DFT results

Task: estimate the r2SCAN result for Zn₂CoSc [Cmcm].
Answer: elastic constant (C11) 112 GPa, elastic constant (C12) 65.0 GPa, elastic constant (C13) 113 GPa, elastic constant (C22) 131 GPa, elastic constant (C23) 74.9 GPa and elastic constant (C33) 130 GPa

Q: What does r2SCAN give for RbLiSO4 [P21/c]?
A: The elastic constant (C44) is 20.6 GPa, the elastic constant (C55) is 13.0 GPa, the elastic constant (C66) is 9.9 GPa, the elastic constant (C15) is 4.1 GPa, the elastic constant (C25) is -0.8 GPa and the elastic constant (C35) is 0.5 GPa.

Q: What does r2SCAN+U give for SrCo₂P₂O₈ [P1̄]?
A: The elastic constant (C11) is 171 GPa, the elastic constant (C12) is 71.0 GPa, the elastic constant (C13) is 69.6 GPa, the elastic constant (C22) is 100 GPa, the elastic constant (C23) is 64.3 GPa and the elastic constant (C33) is 145 GPa.

Q: What does r2SCAN give for Sr2Ag2Al3 [C2/m]?
A: The elastic constant (C11) is 84.5 GPa, the elastic constant (C12) is 30.2 GPa, the elastic constant (C13) is 23.6 GPa, the elastic constant (C22) is 113 GPa, the elastic constant (C23) is 42.1 GPa and the elastic constant (C33) is 99.3 GPa.

Q: What does r2SCAN+rVV10 give for CAs₂O₅ [P1]?
A: The elastic constant (C44) is 28.8 GPa, the elastic constant (C55) is 23.6 GPa, the elastic constant (C66) is 27.6 GPa, the elastic constant (C14) is 6.4 GPa, the elastic constant (C15) is 7.1 GPa and the elastic constant (C16) is 11.0 GPa.

Q: What does r2SCAN give for Y₅La₃O₁₂ [P1]?
A: The elastic constant (C44) is 56.7 GPa, the elastic constant (C55) is 51.0 GPa, the elastic constant (C66) is 50.4 GPa, the elastic constant (C14) is -1.8 GPa, the elastic constant (C15) is -1.0 GPa and the elastic constant (C16) is -1.0 GPa.

Task: estimate the r2SCAN+U result for delafossite PtCoO₂.
Answer: elastic constant (C11) 397 GPa, elastic constant (C12) 158 GPa, elastic constant (C13) 150 GPa, elastic constant (C33) 716 GPa, elastic constant (C44) 84.7 GPa and elastic constant (C14) -8.4 GPa

Q: What does r2SCAN+U give for FeKHBP₂O₉ [P1̄]?
A: The elastic constant (C24) is -5.5 GPa, the elastic constant (C25) is 6.8 GPa, the elastic constant (C26) is -4.3 GPa, the elastic constant (C34) is -20.4 GPa, the elastic constant (C35) is 6.6 GPa and the elastic constant (C36) is -6.7 GPa.

Task: estimate the r2SCAN+U result for NaUI6 [C2].
Answer: elastic constant (C11) 8.6 GPa, elastic constant (C12) 4.3 GPa, elastic constant (C13) 4.0 GPa, elastic constant (C22) 13.1 GPa, elastic constant (C23) 5.9 GPa and elastic constant (C33) 14.7 GPa

Q: What does r2SCAN+U give for NaFe2(HPO4)(PO4) [P-1]?
A: The elastic constant (C11) is 84.7 GPa, the elastic constant (C12) is 31.9 GPa, the elastic constant (C13) is 25.5 GPa, the elastic constant (C22) is 62.7 GPa, the elastic constant (C23) is 28.5 GPa and the elastic constant (C33) is 52.8 GPa.

Q: What does r2SCAN give for Pt₃IrMg₄ [P4/mmm]?
A: The elastic constant (C11) is 248 GPa, the elastic constant (C12) is 54.3 GPa, the elastic constant (C13) is 124 GPa, the elastic constant (C33) is 177 GPa, the elastic constant (C44) is 95.1 GPa and the elastic constant (C66) is 30.6 GPa.

Task: estimate the r2SCAN result for Ga₂CoHf [I4mm].
Answer: elastic constant (C11) 235 GPa, elastic constant (C12) 105 GPa, elastic constant (C13) 115 GPa, elastic constant (C33) 251 GPa, elastic constant (C44) 103 GPa and elastic constant (C66) 84.0 GPa

Q: What does r2SCAN+rVV10 give for Hg₅I₂ [C2/m]?
A: The elastic constant (C46) is 0.4 GPa.

Q: What does r2SCAN give for CuVP₂O₈ [P2₁/m]?
A: The elastic constant (C46) is 13.0 GPa.

Task: estimate the r2SCAN result for AgLaO₃ [Pbcm].
Answer: elastic constant (C11) 146 GPa, elastic constant (C12) 76.5 GPa, elastic constant (C13) 81.2 GPa, elastic constant (C22) 161 GPa, elastic constant (C23) 77.1 GPa and elastic constant (C33) 275 GPa

Task: estimate the r2SCAN+U result for MnInO3 [P63/mmc].
Answer: elastic constant (C11) 260 GPa, elastic constant (C12) 169 GPa, elastic constant (C13) 135 GPa, elastic constant (C33) 301 GPa and elastic constant (C44) 99.6 GPa

Q: What does r2SCAN+rVV10 give for Ba2CuSb2 [C2/m]?
A: The elastic constant (C44) is 27.8 GPa, the elastic constant (C55) is 30.3 GPa, the elastic constant (C66) is 19.2 GPa, the elastic constant (C15) is -5.2 GPa, the elastic constant (C25) is 1.4 GPa and the elastic constant (C35) is -1.9 GPa.

Q: What does r2SCAN give for BaBOF3 [P21/c]?
A: The elastic constant (C46) is -2.2 GPa.

Task: estimate the r2SCAN result for Zr₂SeS₂ [C2/m].
Answer: elastic constant (C46) 11.8 GPa

Q: What does r2SCAN+rVV10 give for AgPtBa₂N [P4/mmm]?
A: The elastic constant (C11) is 97.0 GPa, the elastic constant (C12) is 22.7 GPa, the elastic constant (C13) is 38.1 GPa, the elastic constant (C33) is 234 GPa, the elastic constant (C44) is 21.8 GPa and the elastic constant (C66) is 16.4 GPa.

Q: What does r2SCAN give for CoMoB [Pnma]?
A: The elastic constant (C44) is 232 GPa, the elastic constant (C55) is 196 GPa and the elastic constant (C66) is 231 GPa.

Q: What does r2SCAN give for GaMg₃Sr₂ [R3̄m]?
A: The elastic constant (C11) is 59.3 GPa, the elastic constant (C12) is 18.5 GPa, the elastic constant (C13) is 15.1 GPa, the elastic constant (C33) is 61.7 GPa, the elastic constant (C44) is 20.7 GPa and the elastic constant (C14) is 4.8 GPa.

Q: What does r2SCAN give for NbZr₂C₂ [C2/m]?
A: The elastic constant (C11) is 335 GPa, the elastic constant (C12) is 89.5 GPa, the elastic constant (C13) is 118 GPa, the elastic constant (C22) is 332 GPa, the elastic constant (C23) is 130 GPa and the elastic constant (C33) is 316 GPa.

Task: estimate the r2SCAN result for Zn₂LaCa₆ [C2/m].
Answer: elastic constant (C44) 13.1 GPa, elastic constant (C55) 6.4 GPa, elastic constant (C66) 16.9 GPa, elastic constant (C15) -1.4 GPa, elastic constant (C25) -1.6 GPa and elastic constant (C35) 1.0 GPa

Task: estimate the r2SCAN+rVV10 result for ZrGeTe4 [Cmc21].
Answer: elastic constant (C44) 18.8 GPa, elastic constant (C55) 22.2 GPa and elastic constant (C66) 15.2 GPa

Q: What does r2SCAN give for LaRhAl2 [Cmcm]?
A: The elastic constant (C11) is 170 GPa, the elastic constant (C12) is 57.8 GPa, the elastic constant (C13) is 80.3 GPa, the elastic constant (C22) is 84.4 GPa, the elastic constant (C23) is 53.8 GPa and the elastic constant (C33) is 127 GPa.

Task: estimate the r2SCAN result for PtMg₂BaSi [I4mm].
Answer: elastic constant (C11) 104 GPa, elastic constant (C12) 21.2 GPa, elastic constant (C13) 48.1 GPa, elastic constant (C33) 97.0 GPa, elastic constant (C44) 26.8 GPa and elastic constant (C66) 24.7 GPa

Q: What does r2SCAN give for AlZnAg₄ [Cmmm]?
A: The elastic constant (C11) is 173 GPa, the elastic constant (C12) is 107 GPa, the elastic constant (C13) is 48.8 GPa, the elastic constant (C22) is 108 GPa, the elastic constant (C23) is 106 GPa and the elastic constant (C33) is 173 GPa.

Q: What does r2SCAN give for La2AuIn2 [C2/m]?
A: The elastic constant (C44) is 36.0 GPa, the elastic constant (C55) is 23.6 GPa, the elastic constant (C66) is 23.1 GPa, the elastic constant (C15) is 2.4 GPa, the elastic constant (C25) is 3.6 GPa and the elastic constant (C35) is -0.2 GPa.

Task: estimate the r2SCAN result for PbTiP₂O₈ [C2/c].
Answer: elastic constant (C11) 87.4 GPa, elastic constant (C12) 47.2 GPa, elastic constant (C13) 23.7 GPa, elastic constant (C22) 181 GPa, elastic constant (C23) 50.9 GPa and elastic constant (C33) 98.3 GPa

Q: What does r2SCAN give for V₂Bi₃NaO₁₀ [P1]?
A: The elastic constant (C11) is 78.3 GPa, the elastic constant (C12) is 34.0 GPa, the elastic constant (C13) is 14.1 GPa, the elastic constant (C22) is 92.0 GPa, the elastic constant (C23) is 25.0 GPa and the elastic constant (C33) is 83.9 GPa.

Q: What does r2SCAN give for PbY₃C [Pm3̄m]?
A: The elastic constant (C11) is 179 GPa, the elastic constant (C12) is 35.2 GPa and the elastic constant (C44) is 59.0 GPa.